First-principles data

At the r2SCAN level, the (0001) face of trigonal Rh₉TaPu₂ in P-3m1, trigonal (6.8 Å thick layer) shows a N(E) within ~0.2 eV of E_F of 1.672 states/eV per atom.

At the r2SCAN level, cubic IrCo₂Fe in Fm-3m, cubic shows a ⟨V_Bader⟩(Fe) of 10.5 Å³, a ⟨V_Bader⟩(Co) of 10.5 Å³ and a ⟨V_Bader⟩(Ir) of 18.0 Å³.

At the HSE06 level, the (100) surface of BeAg2SnSe4 in I-4 (5.9 Å film) (remark: doubtful: it includes the strain energy of another functional's geometry) shows a surface energy γ of 0.6 J/m^2.

According to r2SCAN, Na2PdCl4 in P4/ncc (at 300 K) has a frequency at which the normalised accumulated lattice thermal conductivity reaches 50% of 30 cm⁻¹ and a frequency at which the normalised accumulated lattice thermal conductivity reaches 90% of 92 cm⁻¹.

According to r2SCAN, rhombohedral TiAc₂P₂N₆ in R-3m, rhombohedral has a calculated electronic band gap of 1.3 eV.

According to LDA, tetragonal AuRbC₂ in P4₂/mmc, tetragonal (remark: doubtful: it relaxed to a cell whose proportions differ from the given one's by over 8%) has a formation enthalpy of 0.3 eV per atom.

At the r2SCAN level, Cu2ScO4 in C2/c (at 300 K) shows a 50% quantile of the κ_L-weighted phonon frequency distribution for a 100 nm grain size of 112 cm⁻¹ and a 90% quantile of the κ_L-weighted phonon frequency distribution for a 100 nm grain size of 242 cm⁻¹.

According to r2SCAN, LaIr2In2 in P4/nmm (face: (0 0 1)) has a {001} Wulff area fraction of 1.8 %.